{"formula": "copper gold germanide Cu4Au4Ge", "sg": "I4/mmm, no. 139", "xc": "r2SCAN", "mean imaginary part of the interband dielectric function from 800 to 2500 nm": 51}
{"formula": "MgPd3Sn", "sg": "Cmcm", "case": "(110) surface", "xc": "r2SCAN", "WF [eV]": 4.39}